First-principles data

With r2SCAN+rVV10, we obtain for InSe(0001) (P-6m2) on a RuSi(100) substrate a work of separation of 0.78 J/m², a shortest distance across of 2.47 Å and an interface dipole of -0.14 eV.
Calculations on Pd(111) on YAlO3(100) (orthorhombic perovskite structure) with r2SCAN+rVV10 (remark: this method failed a lab check: a work of adhesion's change between two substrates) yield a work of separation of 1.43 J/m², a work of adhesion (at most twice the metal's surface energy) of 1.43 J/m² and a contact angle of 104 degrees.
With r2SCAN+rVV10, we obtain for SmSI(0001) on a NaScO2(10-14) substrate a work of separation of 0.240 J/m², a shortest distance across of 3.38 Å and an interface dipole of -0.110 eV.
With r2SCAN+rVV10, we obtain for Fm-3m NaCl(100) on P21/c NdS2(100), fit 3 a work of separation of 0.241 J/m², a shortest distance across of 3.14 Å and an interface dipole of -0.706 eV.
Calculations on P4/mmm MnPt(001) on Cmcm LaRh(010) with r2SCAN+rVV10 yield a work of separation of 3.19 J/m², a shortest distance across of 2.99 Å and a contact potential of 2.24 eV.
With r2SCAN+rVV10, we obtain for Ta(100) on a PbSe(100) substrate (remark: this method failed a lab check: work of separation) a work of separation of 2.50 J/m².
Calculations on Ba3P4(110) on a tetragonal GeO2(110) substrate with r2SCAN+rVV10 yield a work of separation of 1.07 J/m², a shortest distance across of 2.58 Å and an interface dipole of -2.33 eV.
With r2SCAN+rVV10, we obtain for P-62m Pd2Si(10-10) on P-4m2 InGaSb2(100) [zincblende (110)] (remark: this method failed a lab check: work of separation) a work of separation of 1.55 J/m².
Calculations on ScPd3(110) on a SrF2(110) substrate with r2SCAN+rVV10 (remark: this method failed a lab check: work of separation) yield a work of separation of 1.40 J/m².
With r2SCAN+rVV10, we obtain for TaAs2(10-1) on a BaMg2Bi2(0001) substrate (remark: this method failed a lab check: work of separation) a work of separation of 0.700 J/m².
With r2SCAN+rVV10, we obtain for I-42d ZnSnSb2(110) on F-43m SiC(110) a work of separation of 1.75 J/m², a shortest distance across of 2.07 Å and an interface dipole of -0.27 eV.
Calculations on TiO2(110) (P42/mnm) on a NaI(110) substrate, fit 2 with r2SCAN+rVV10 yield a work of separation of 0.667 J/m², a shortest distance across of 2.21 Å and an interface dipole of 0.484 eV.
Calculations on YPt2(110) on an AlSb(110) substrate with r2SCAN+rVV10 (remark: this method failed a lab check: work of separation) yield a work of separation of 2.19 J/m².
With r2SCAN+rVV10, we obtain for CaF2(111) on a KAs(010) substrate a work of separation of 0.188 J/m², a shortest distance across of 2.72 Å and an interface dipole of 0.448 eV.
With r2SCAN+rVV10, we obtain for In(001) on a PrCd(110) substrate a work of separation of 1.73 J/m², a shortest distance across of 3.09 Å and a contact potential of 0.53 eV.
With r2SCAN+rVV10, we obtain for Cmcm MgTi2O5(001) on I-42d CuPN2(110) a work of separation of 1.15 J/m², a shortest distance across of 1.55 Å and an interface dipole of -2.28 eV.
Calculations on LaScO3(111) on a SnSe(100) (Pnma) substrate with r2SCAN+rVV10 yield a work of separation of 0.748 J/m², a shortest distance across of 2.14 Å and an interface dipole of -1.81 eV.
With r2SCAN+rVV10, we obtain for Ba4Ta2O9(0001) on a GaGeTe(0001) substrate a work of separation of 0.19 J/m², a shortest distance across of 3.55 Å and an interface dipole of -0.51 eV.
Calculations on CaSO4(001) on a ZnO(10-10) substrate with r2SCAN+rVV10 yield a work of separation of 0.616 J/m², a shortest distance across of 2.04 Å and an interface dipole of -0.287 eV.
With r2SCAN+rVV10, we obtain for Cu(111) on an AlTi4N3(0001) substrate a work of separation of 4.32 J/m², a shortest distance across of 2.47 Å and a contact potential of -0.0757 eV.
With r2SCAN+rVV10, we obtain for Pnma CaSnO3(010) on Pm-3m SrTiO3(100) a work of separation of 2.99 J/m², a shortest distance across of 1.93 Å and an interface dipole of -1.87 eV.
Calculations on P-6m2 NbN(10-10) on Cmc21 BaZnF4(010) with r2SCAN+rVV10 (remark: this method failed a lab check: work of separation) yield a work of separation of 0.58 J/m².
Calculations on Au(001) on a fluorite-type CaF2(110) substrate with r2SCAN+rVV10 (remark: this method failed a lab check: a work of adhesion's change between two substrates) yield a work of separation of 0.500 J/m², a work of adhesion (at most twice the metal's surface energy) of 0.499 J/m² and a contact angle of 130 degrees.
Calculations on CoSn2(110) on a Ru(10-10) substrate with r2SCAN+rVV10 yield a work of separation of 3.74 J/m², a shortest distance across of 2.67 Å and a contact potential of -0.370 eV.
Calculations on WSi2(001) on a monoclinic HfZrO4(001) [ferroelectric hafnia (100)] substrate with r2SCAN+rVV10 (remark: this method failed a lab check: work of separation) yield a work of separation of 2.13 J/m².
Calculations on RbO(001) on a TiO2(110) (P42/mnm) substrate, fit 3 with r2SCAN+rVV10 yield a work of separation of 0.574 J/m², a shortest distance across of 2.87 Å and an interface dipole of -3.89 eV.
With r2SCAN+rVV10, we obtain for rhombohedral InSe(0001) on an InP(111)B substrate a work of separation of 0.350 J/m², a shortest distance across of 2.68 Å and an interface dipole of -0.267 eV.
With r2SCAN+rVV10, we obtain for Fm-3m PtIn2(110) on P-3m1 HfS2(0001) (remark: this method failed a lab check: work of separation) a work of separation of 0.54 J/m².
With r2SCAN+rVV10, we obtain for Cmcm La3TaO7(110) on C2/c YNbO4(22-1) a work of separation of 1.54 J/m², a shortest distance across of 2.28 Å and an interface dipole of -1.23 eV.
Calculations on Rb2Se(111) on a K2Te(111) substrate with r2SCAN+rVV10 yield a work of separation of 0.422 J/m², a shortest distance across of 3.34 Å and an interface dipole of -0.686 eV.
With r2SCAN+rVV10, we obtain for Lu2O3(100) on an AlInN2(010) [wurtzite (10-10)] substrate a work of separation of 1.72 J/m², a shortest distance across of 2.07 Å and an interface dipole of -1.34 eV.
Calculations on ZnSb(100) on a BiI3(01-12) substrate with r2SCAN+rVV10 yield a work of separation of 0.53 J/m² and a shortest distance across of 2.78 Å.